Simulation summary

K2Cu2Te5 [Cmcm]
functional: r2SCAN+rVV10
computed band gap: 0.00 eV

orthorhombic HgNa2Te2 [Ibam]
functional: HSE06
computed band gap: 1.26 eV

K3DyF6 [P-3m1]
functional: HSE06
remark: 4f levels left out
computed band gap: 8.17 eV

triclinic Sn2SbO6 [P-1], no spin
functional: r2SCAN+rVV10
computed band gap: 1.30 eV

Lu3BiSe2 [P-3m1]
functional: HSE06
computed band gap: 0.00 eV

tetragonal CaGeN2 [I-42d]
functional: HSE06
computed band gap: 4.03 eV

Nb8AlCr3Mo4 [Pm-3m]
functional: r2SCAN
computed band gap: 0.00 eV

orthorhombic Ni2PtMo [Pmm2]
functional: HSE06
computed band gap: 0.00 eV

rhombohedral DyHI2 [R3m]
functional: r2SCAN+rVV10
remark: 4f levels left out
computed band gap: 3.20 eV

rhombohedral UAc3K3S8 [R-3m]
functional: HSE06
computed band gap: 2.88 eV

monoclinic SnGaBa2As [P2_1/m]
functional: r2SCAN+rVV10
computed band gap: 0.00 eV

tetragonal MgLa2O4 [I4/mmm]
functional: HSE06
computed band gap: 3.82 eV

Y2Sc2BiSe3 [Cmmm]
functional: BEEF-vdW
computed band gap: 0.00 eV

triclinic SrCo2P2O8 [P-1]
functional: HSE06
computed band gap: 4.81 eV

tetragonal TaZrSb [I4/mmm]
functional: r2SCAN
computed band gap: 0.00 eV

monoclinic O2ClF [Cc]
functional: r2SCAN+D3(BJ)
computed band gap: 4.00 eV